Within PET-MAD-S 1.6 (machine-learned potential), Ba2SrCa [Pmmm] is found to have a unit-cell volume of 221.9 Å³ and a number of formula units Z of 1.
Within PBEsol, TaZr2Mo5 [I4/mmm] is found to have a unit-cell volume (Z = 2) of 269.2 Å³ and a volume per atom of 16.82 Å³.
Within r2SCAN, SrB2C2 [P4/mbm] is found to have a unit-cell volume (Z = 2) of 119.1 Å³ and a volume per atom of 11.91 Å³.
Within HSE12s, Ti3Pd5 [P4/mmm] is found to have a unit-cell volume of 121.7 Å³ and a number of atoms in the cell of 8.